Calculated properties

InTlCl2 (Fm-3m)
functional: r²SCAN+rVV10
volume: 27.1 Å3/atom

Sr5Sn2P6 (Pbam)
functional: r²SCAN+rVV10
average Bader volume per Sr atom: 19.4 Å3
average Bader volume per Sn atom: 22.2 Å3
average Bader volume per P atom: 34.3 Å3

TlRb3Cs2F6 (C2/m)
functional: r2SCAN meta-GGA
6p orbital population per Tl atom (occupied states): 0.5
DOS-weighted average of E − E_VBM over occupied Tl 6p states: -2.22 eV
2p orbital population per F atom (occupied states): 5.8
DOS-weighted average of E − E_VBM over occupied F 2p states: -1.41 eV

InBF4 (Pnma)
functional: r²SCAN+rVV10
total magnetic moment per atom: 0.00 μ_B/atom